First-principles data

Calculations on Ag3Li2O6Pu (C2/m, No. 12) with DFT-r2SCAN yield an elastic constant C44 of 5.5 GPa, an elastic constant C55 of 6.8 GPa, an elastic constant C66 of 30.4 GPa, an elastic constant C15 of 0.5 GPa, an elastic constant C25 of 0.1 GPa and an elastic constant C35 of -0.9 GPa.